Simulation summary

Q: What does r²SCAN+U give for monoclinic KNpGeO₅ (space group No. 15)?
A: The ΔE_hull is 47 meV atom⁻¹ and the density is 5.66 g/cc.